DFT results

* Hg₃CdTe₄ [I-42m, No. 121], pressure: 2 GPa: LDA lowest optical phonon at the zone centre (negative if imaginary) 13.88 cm⁻¹
* MnGeF4 [Pmn21]: HSE06 theoretical band gap 5.09 eV
* Ga₆Mg₂La [Immm, No. 71]: r2SCAN resistivity times mean free path along worst axis 27.2 ×10⁻¹⁶ Ω m²
* Sc₂SeS [R3m, No. 160]: r2SCAN wavelength (dip in reflectance) 430 nm, reflectance (dip in reflectance) 18 %
* TiWC [P-3m1, No. 164]: r2SCAN+SOC energy of formation -0.49 eV/atom
* GaBa [P-1, No. 2]: r2SCAN elastic constant (C44) 21.4 GPa, elastic constant (C55) 12.6 GPa, elastic constant (C66) 14.8 GPa, elastic constant (C14) 8.4 GPa, elastic constant (C15) 0.1 GPa, elastic constant (C16) -3.4 GPa
* Ti₈N₃O [C2/m, No. 12], carbon substituting for nitrogen (site 1 of 2), substitution level 1/9: PBEsol density of states within about 0.4 eV of the Fermi level 0.764 states/eV per atom
* Ca₂Sr₃Si₂N₆ [C2/c, No. 15]: r2SCAN bulk modulus 97 GPa
* Cu2ZnGeSe2Te2 [Fmm2]: TM (remark: doubtful: it includes the strain energy of another functional's geometry) energy of formation -0.15 eV/atom
* RaCeO3 [Imma]: r2SCAN shifted to the HSE06 gap refractive index at long wavelengths 2.07, electronic permittivity 4.28, refractive index at 589 nm 2.13, birefringence at long wavelengths 0.015, birefringence at 589 nm 0.017, Abbe number 26
* Fm-3m TaC(100) on Fm-3m LaS(100): r2SCAN+rVV10 work of separation 1.27 J/m², shortest distance across 2.68 Å, contact potential 1.67 eV
* IrRu₇O₁₆ [Immm, No. 71], T/K = 600: r2SCAN lattice thermal conductivity (a) 19 W/(m K), lattice thermal conductivity (b) 20 W/(m K), lattice thermal conductivity (c) 24 W/(m K)
* Bi₁₃O₂₀ [I23, No. 197]: r2SCAN (remark: without LO-TO splitting) top optical phonon 623 cm-1
* YZnAsO [P4/nmm], holes: r2SCAN + SOC Seebeck coefficient at 300 K (doping 1e+18 per cm³) 537 μV/K, Seebeck coefficient at 300 K (doping 1e+19 per cm³) 349 μV/K, Seebeck coefficient at 300 K (doping 1e+20 per cm³) 192 μV/K, Seebeck coefficient at 300 K (doping 1e+21 per cm³) 60 μV/K
* PtRhNiW [I-4m2, No. 119]: r2SCAN electrons per atom (filled shells, W 5d) 4.8, band centre from the Fermi level (filled shells, W 5d) -3.60 eV, electrons per atom (filled shells, Ni 3d) 8.8, band centre from the Fermi level (filled shells, Ni 3d) -1.77 eV, electrons per atom (filled shells, Rh 4d) 8.2, band centre from the Fermi level (filled shells, Rh 4d) -3.30 eV
* GaSrLi [I4/mmm, No. 139]: r2SCAN states at the Fermi level per eV per atom of its element (Sr 4d) 0.36, states at the Fermi level per eV per atom of its element (Ga 4s) 0.020, states at the Fermi level per eV per atom of its element (Ga 4p) 0.45
* RuFr₃H₇ [Fmm2, No. 42]: r2SCAN hole mass (along b) 13 m_e, hole mass (along a) 17 m_e, hole mass (along c) 18 m_e
* TiNbW2N4 [Amm2], neutral W vacancy (site 1 of 2), 24-atom cell: r2SCAN density of states within about 0.4 eV of the Fermi level 0.233 states/eV per atom
* stannic sulfide [R-3m, No. 166], (0001)-plane biaxial strain: -1.6%: HSE06+D3(BJ) lowest optical phonon at the zone centre (negative if imaginary) 27.24 cm⁻¹
* hexagonal zinc thioindate [P-3m1, No. 164], T/K = 300: r2SCAN+rVV10 lattice thermal conductivity within one 100 nm grain (a) 4.0 W/(m K), lattice thermal conductivity within one 100 nm grain (b) 4.0 W/(m K), lattice thermal conductivity within one 100 nm grain (c) 0.41 W/(m K)
* Ga₄Nb₂La [I4/mmm, No. 139]: r2SCAN (remark: metallic, and in good metals electrons carry most of the heat) bulk over shear modulus 2.09, longitudinal sound speed 5.01 km/s, transverse sound speed 2.71 km/s, mean sound speed 3.02 km/s, Debye temperature 338 K, minimum lattice thermal conductivity 0.82 W/(m K)
* Ac₂NTeF [I-4m2, No. 119]: r2SCAN+rVV10 shifted to the HSE06 gap theoretical onset above band gap 0.40 eV, onset of direct absorption at 10 per μm 3.41 eV, direct absorption at 589 nm 0.00 per μm, efficiency of an ideal solar cell 0.5 μm thick by direct absorption 6.3 %
* Ca2Pt4ZnGe3 [P-4m2]: r2SCAN states at the Fermi level 0.50 per eV per atom
* AlCr₃Zn₂Se₈ [R-3m, No. 166]: r2SCAN lattice constant a 7.462 Å, lattice constant c 18.25 Å